DFT results

cubic Ir2ZnSe4 (Fd-3m, #227)
functional: r²SCAN
formation enthalpy: -0.5 eV/atom

trigonal TlGeSbI6 (P312, #149)
functional: WC
formation enthalpy: -0.6 eV/atom

orthorhombic AlNb (Pnma, #62)
functional: r²SCAN
formation enthalpy: -0.3 eV/atom

K2NiF4-type NiLa2O4
functional: r2SCAN+U
formation enthalpy: -3.0 eV/atom

orthorhombic Ga2AsSb (Aem2, #39)
functional: PBEsol
formation enthalpy: -0.2 eV/atom

C10H16ClN2S4Sb (P-1)
functional: r2SCAN+rVV10
formation enthalpy: -0.2 eV/atom

monoclinic RhGeS3 (P2_1/m, #11)
functional: r2SCAN+rVV10
formation enthalpy: -0.5 eV/atom

monoclinic Zn2Pd4La3 (C2/m, #12)
functional: r²SCAN
formation enthalpy: -0.8 eV/atom